{"compound": "La₂FeS₄", "space_group": "P2/c", "method": "r2SCAN+rVV10", "heat of formation [eV atom⁻¹]": -1.9}